Q: What does r2SCAN+rVV10 give for FePS4 (P21/m)?
A: The total spin moment is 3.0 μB/formula unit.

Q: What does LDA give for Mn₃Sn (#194) (remark: other calculations of this phase find no net moment)?
A: The total spin moment is 5.27 μB/formula unit.